Computed values

r2SCAN run on TaN (P-62m) finished: elastic compliance sum S11 + S12 at 0 K = 1.44 1/TPa, elastic compliance S13 at 0 K = -0.34 1/TPa, elastic compliance S33 at 0 K = 1.62 1/TPa
r2SCAN run on ordered BeTe0.5Se0.5 (#122) finished: elastic compliance sum S11 + S12 at 0 K = 8.10 1/TPa, elastic compliance S13 at 0 K = -3.08 1/TPa, elastic compliance S33 at 0 K = 11.2 1/TPa